[r2SCAN+rVV10] Au(001) on top of Al2O3(01−12) (corundum type) (remark: this method failed a lab check: a work of adhesion's change between two substrates): ideal work of separation (W_sep) = 0.88 J m-2, adhesion work (no more than twice the surface energy of the metal) = 0.88 J m-2, wetting angle = 112 degrees; vs experiment: Au on Al2O3 (α): work of adhesion 0.53 J/m² (solid metal, hydrogen atmosphere, high temperature, contact angle)